Simulation summary

Crystal & Symmetry & System & Theory & Remark & Result \\
\hline
W₂RhPt & Pmm2, orthorhombic & - & r²SCAN & - & mean Bader charge (W) 0.79 e; mean Bader charge (Rh) -0.60 e; mean Bader charge (Pt) -0.97 e \\
Na2LiCeF8 & P2/m & - & r²SCAN & - & electron density of states mass 34 m_e; effective density of conduction states at 300 K 5.1e+21 per cm³; distance to the next conduction band of its spin 0.46 eV; hole mass 29 m_e; hole density of states mass 21 m_e; effective density of valence states at 300 K 2.3e+21 per cm³ \\
Pd₄CuAs₂ & P4/mmm, tetragonal & - & r²SCAN & - & plasma frequency 5.01 eV; rms Fermi velocity 4.36 ×10⁵ m/s; resistivity times mean free path 9.81 ×10⁻¹⁶ Ω m²; lowest plasma frequency 4.82 eV; highest plasma frequency 5.37 eV; resistivity times mean free path along best axis 9.62 ×10⁻¹⁶ Ω m² \\
BaGe₂P₂ & P4₂mc, tetragonal & - & r2SCAN+rVV10 & - & shear modulus 36 GPa; Young's modulus 89 GPa \\
RbBe₂F₅ & C2, monoclinic & - & r²SCAN & - & elastic constant (C46) -5.3 GPa \\
GaAlTe₃ & Cc, monoclinic & antisite aluminum on the gallium sublattice, at the chemical potential limit most favorable to the defect & r2SCAN+rVV10 with HSE06 band edges & - & formation energy with Fermi level in mid gap 0.00 eV \\
Cd₄S₂SeTe & Amm2, orthorhombic & - & PET-OMat-S+D3(BJ) (machine-learned potential) & - & lowest optical phonon at the zone centre (negative if imaginary) 24.75 cm⁻¹ \\
Mn₃Cr₃V₂O₁₆ & P1, triclinic & - & r2SCAN+U & - & elastic constant (C44) 57.0 GPa; elastic constant (C55) 58.6 GPa; elastic constant (C66) 94.6 GPa; elastic constant (C14) 4.0 GPa; elastic constant (C15) 1.5 GPa; elastic constant (C16) -0.3 GPa \\
Cd₂SnSe₄ & I4̄, tetragonal & - & r2SCAN+rVV10 & - & density 5.55 g/cm³; energy above competing phases 13 meV/atom; cohesive energy 3.01 eV/atom \\
CaLuCuTe3 & P21/m & - & r2SCAN+rVV10 & - & field gradient Vzz (Ca) -1.28 ×10²¹ V/m²; field gradient's asymmetry (Ca) 0.60; quadrupole coupling size (Ca) 1.27 MHz; highest NQR line (Ca) 0.261 MHz; field gradient Vzz (Lu) -2.27 ×10²¹ V/m²; field gradient's asymmetry (Lu) 0.44 \\
CaLaCo₄B₄ & P4/mmm, tetragonal & isolated Mn solute atom & r²SCAN & it replaces Co; with a chemical potential of -0.12 eV for the replaced atom & heat of solution from its element 0.68 eV \\
Ta₅Ge₃C & P6₃/mcm, hexagonal & - & r²SCAN & - & mean Bader basin volume (Ta) 14.2 Å³; mean Bader basin volume (Ge) 18.1 Å³; mean Bader basin volume (C) 10.7 Å³ \\